Q: What does r2SCAN give for NaYCd2O4 (I4/mmm)?
A: The calculated bandgap is 1.16 eV.

Q: What does r²SCAN + SOC give for electrons in β-Rb₂C₂O₄?
A: The Seebeck coefficient at 300 K and a carrier concentration of 1e+18 cm⁻³ is -554 μV/K, the Seebeck coefficient at 300 K and a carrier concentration of 1e+19 cm⁻³ is -357 μV/K, the Seebeck coefficient at 300 K and a carrier concentration of 1e+20 cm⁻³ is -172 μV/K and the Seebeck coefficient at 300 K and a carrier concentration of 1e+21 cm⁻³ is -56 μV/K.

Q: What does r2SCAN give for SnSrS₂F (P4/nmm, #129)?
A: The Fermi-level density of states g(E_F) in the presence of SOC is 0.18 per eV per atom.

Q: What does r²SCAN+rVV10 give for Ga₅P₃Te₃ (Pmm2, #25)?
A: The averaged Ga self-IFC is 149 N/m, the averaged P self-IFC is 186 N/m and the averaged Te self-IFC is 120 N/m.

Task: estimate the PBEsol result for a (1 0 0)-oriented surface of BaTiRhP₂ (barium titanium rhodium phosphide) (I4̄m2, #119) (3.9 Å film).
Answer: E_vac − E_F 3.75 eV

Q: What does SevenNet-l3i5 (machine-learned potential) give for CaSbO₃ (C2/m, #12)?
A: The enthalpy of formation is -2.02 eV atom⁻¹.

Task: estimate the r²SCAN+rVV10 result for a MoO₂(100) [P4₂/mnm]/Ba₄As₂O(101) [I4/mmm] junction.
Answer: d_min (film–substrate) 2.60 Å and potential step due to the interface dipole 3.76 eV

Task: estimate the BLYP result for chalcopyrite CdSiP₂ (+1.5% uniaxial strain along [100]).
Answer: strain energy 0.669 meV/atom and uniaxial tensile stress (negative in compression) 1.123 GPa

Q: What does r2SCAN give for MnP-type NiGe?
A: The stiffness matrix element C44 is 75.9 GPa, the stiffness matrix element C55 is 117 GPa and the stiffness matrix element C66 is 116 GPa.

Task: estimate the r²SCAN+U result for Fe6O7F5 (C2).
Answer: stiffness matrix element C11 228 GPa, stiffness matrix element C12 63.6 GPa, stiffness matrix element C13 105 GPa, stiffness matrix element C22 338 GPa, stiffness matrix element C23 75.0 GPa and stiffness matrix element C33 258 GPa

Q: What does LDA give for PbZrO₃ (lead zirconium oxide) (Pbam, #55) (remark: doubtful: it includes the strain energy of another functional's geometry)?
A: The enthalpy of formation is -2.74 eV atom⁻¹.

Task: estimate the r²SCAN+rVV10 result for Sr2MgBiP (Cmc21).
Answer: bulk modulus 40 GPa

Task: estimate the r2SCAN result for the Ca-Rh-Ag compound Ca₂RhAg (P4/mmm, #123).
Answer: V_zz(Ag) 1.98 ×10²¹ V/m² and quadrupole asymmetry parameter for silver 0.00

Task: estimate the r2SCAN result for a (011̄2)-oriented surface of Ba₄ZrO₆ (barium zirconium oxide) (R3̄c, #167) (O-terminated, with Ba beneath, from the bulk band edges).
Answer: surface ionisation energy 4.61 eV

Task: estimate the r2SCAN result for KLiCdH₄ (potassium lithium cadmium hydride) (P6₃, #173).
Answer: conduction-band effective mass parallel to the ab plane 0.90 m_e and m_e*[001] 2.2 m_e

Task: estimate the r2SCAN result for Sm2OS2 (P21/c) (at 600 K).
Answer: cubic anharmonic force as a percentage of the harmonic force at classical thermal displacements 22, percentage share of four-phonon interactions in the scattering of heat-conducting phonons 7 and tunnelling contribution as a percentage of thermal conductivity 17

Task: estimate the r2SCAN result for the Ca-Pt-Ag-Ga compound Ca₂Pt₃AgGa₄ (P4̄m2, #115).
Answer: 4p orbital population per Ga atom (occupied states) 2.4 and Ga 4p-band center vs. E_F (occupied states) -3.33 eV

Q: What does r²SCAN + SOC give for MgAs₄ (magnesium arsenide) (P4₁2₁2, #92) (remark: The undoped crystal's own electrons and holes change the coefficient by 10 μV/K or more up to 10¹⁸ per cm³ at 900 K, and the second set's often at heavier doping and lower temperature too. Those values hang on the gap, and on giving electrons and holes the same relaxation time. r2SCAN usually makes a gap too narrow. HSE06 gives these bands a gap of 1.45 eV)?
A: The conductivity-to-relaxation-time ratio (undoped, a direction, 600 K) is 0.00015 ×10¹⁸ per Ω m s, the conductivity-to-relaxation-time ratio (undoped, a direction, 900 K) is 0.012 ×10¹⁸ per Ω m s, the undoped electrical conductivity over relaxation time along the c axis at 600 K is 0.00013 ×10¹⁸ per Ω m s and the undoped electrical conductivity over relaxation time along the c axis at 900 K is 0.0083 ×10¹⁸ per Ω m s.

Q: What does r2SCAN give for BaZnSe₂O₈ (R3̄, #148)?
A: The conduction-band effective mass parallel to the ab plane is 0.48 m_e and the m_e*[001] is 0.61 m_e.

Q: What does r²SCAN+rVV10 give for the (1 0 0) Eu surface (Cmme, #67)?
A: The specific surface energy is 0.58 J/m².

Q: What does r2SCAN give for the Ta-Nb-Sn compound Ta₃Nb₄Sn (P4/mmm, #123)?
A: The CIE 1976 lightness is 78, the CIELAB a* is 2, the CIELAB b* is 7 and the C* (CIELAB color) is 7.

Task: estimate the r²SCAN+rVV10 result for Y₃CTe₂ (C2/c, #15).
Answer: average Bader volume per Y atom 16.2 Å³, average Bader volume per C atom 24.4 Å³ and average Bader volume per Te atom 38.0 Å³

Q: What does the bands' velocities (r²SCAN, with PBEsol's spin-orbit correction) give for Pt₅Te₆ (platinum telluride) (R3̄m, #166) (spin-orbit: if heavy)?
A: The ħω_p (r2SCAN, incl. any SOC correction) is 3.81 eV.

Task: estimate the r2SCAN result for the Mg-Hf-Co compound Mg₂HfCo₉ (R3̄m, #166).
Answer: logarithmic volume derivative of the magnetic moment 0.76 and bulk modulus 151 GPa

Task: estimate the HSE06 result for Al on Ge's site next to Al on Ge's site in α-quartz GeO2 (P3121) (remark: the host may rearrange around Al_Ge–Al_Ge(+1); a lower state of Al_Ge–Al_Ge(+1) may be missing; the host may rearrange around Al_Ge–Al_Ge(0)).
Answer: metastable (+1/0) charge transition level above the VBM 1.51 eV and metastable donor ionization energy (+1/0) 3.95 eV

Q: What does r²SCAN+rVV10 give for MnTiSe₄ (manganese titanium selenide) (C2/m, #12)?
A: The stiffness matrix element C44 is 27.9 GPa, the stiffness matrix element C55 is 15.0 GPa, the stiffness matrix element C66 is 22.0 GPa, the stiffness matrix element C15 is -7.9 GPa, the stiffness matrix element C25 is -3.9 GPa and the stiffness matrix element C35 is -19.0 GPa.

Task: estimate the r²SCAN+rVV10 result for the (110) surface of Zn4As2Se (I-42d) (remark: may be polar).
Answer: specific surface energy 0.73 J/m²

Q: What does r2SCAN give for LaRh2Bi (R-3m)?
A: The average Bader volume per La atom is 21.8 Å³, the average Bader volume per Rh atom is 21.3 Å³ and the average Bader volume per Bi atom is 25.2 Å³.

Task: estimate the HISS result for Si(P) in MoKPO₅Cl (P4/nmm, #129) (1 in 4).
Answer: calculated gap between the highest occupied and lowest unoccupied levels 0.128 eV and net spin magnetic moment per cell 3 μ_B

Task: estimate the perturbation theory (r²SCAN) result for SrV₂O₆ (strontium vanadium oxide) (Pbcn, #60).
Answer: high-frequency dielectric constant ε_∞ used in the AMSET calculation 5.0

Task: estimate the HSE06 result for MnSe2O5 (C2/c).
Answer: size of the largest magnetic moment inside any manganese atomic sphere 4.27 μ_B

Task: estimate the r²SCAN+U result for PuH₂CP₂O₆ (C2/m, #12).
Answer: J_s 0.33 T